DFT results

Within DFT (PBEsol), MnFe₂PtNi₄ (Amm2) is found to have a cell volume V (16 atoms) of 184.2 Å³ and a volume per atom of 11.51 Å³.
La4MgCo (F-43m) was studied in DFT (r2SCAN), where its unit cell volume equals 2854 Å³ and its number of formula units Z equals 16.
Within DFT (r2SCAN), Ti₅C₄O (Immm) is found to have a unit cell volume of 201.2 Å³ and a number of atoms in the cell of 20.
Within DFT-LDA, Sb₄Se₃Te₃ (C2/m) is found to have a unit cell volume of 580.0 Å³ and a number of formula units Z of 2.
Within r²SCAN+rVV10, LaPtAs (I4₁md) is found to have a cell volume V (Z = 4) of 269.6 Å³.
Within MACE-MPA-0 (machine-learned potential), V₂MoCrN₄ (P6̄m2) is found to have a cell volume V (8 atoms) of 72.52 Å³.
Co₂CuAl₃ (C2/m) was studied in EAM (force field) (remark: doubtful: it relaxed to a cell whose proportions differ from the given one's by over 8%), where its cell volume equals 167.0 Å³ and its number of formula units Z equals 2.
LiMg₂Ni₄AlO₈ (I4/mmm) was studied in r²SCAN+U, where its conventional cell volume (Z = 2) equals 286.4 Å³.